| formula | space group | functional | result |
|---|---|---|---|
| Ir | R-3m | rev-vdW-DF2 | volume of the conventional unit cell (hexagonal axes) 129.1 Å³; number of atoms in the cell 9 |
| ScBiSb2Te6 | Pm | DFT (LDA) | cell volume 307.9 Å³; number of formula units Z 1; volume per atom 30.79 Å³ |
| MgScAl6 | P4/mmm | PET-OMAD-S (machine-learned potential) | unit cell volume (Z = 1) 137.6 Å³ |
| BaMg6In2 | P4/mmm | DFT-PBEsol | unit cell volume (Z = 1) 235.7 Å³ |